CdFeI4 (space group I-4) by r²SCAN+rVV10 → volume 39 Å³ per atom
trigonal Mg3Sb2 by LDA → lowest Γ-point phonon frequency excluding acoustic modes (imaginary reported as negative) 75.02 1/cm
LaAc2Bi3Te2 (space group I4/mmm) by phonons alone in PBEsol, at 300 K → electron mean free path at 300 K 11.7 nm
Li2GeO3 (space group C2) by r2SCAN → theoretical density 3.57 g/cm^3, cohesive energy (E_coh) 4.61 eV atom⁻¹ [lab value: Li2GeO3 (Cmc21): density = 3.5 g/cm³ (single crystal, 293 K, ultrasonic velocity)]
Li2PtP (space group R3m) by r2SCAN → theoretical density 6.77 g/cm^3, decomposition energy (negative if stable) -29 meV atom⁻¹, density of states at the Fermi energy 0.27 per eV per atom
HoTl (space group No. 63) by PBE → theoretical density 10.78 g/cm^3, decomposition energy (negative if stable) 22 meV atom⁻¹, density of states at the Fermi energy 0.83 per eV per atom
ordered Ge0.5Si0.5O2 (space group No. 65), +3% biaxial strain in the (001) plane by rigid-ion Morse (force field) → strain energy 20.48 meV atom⁻¹, average in-plane normal stress (+ tensile, − compressive) 11.34 GPa
GaBAs2 (space group No. 115) by PET-OMat-S (machine-learned potential) (remark: doubtful: the cell and its end members may not have kept one structure) → mixing energy relative to GaAs and BAs in the F-43m structure 182.7 meV atom⁻¹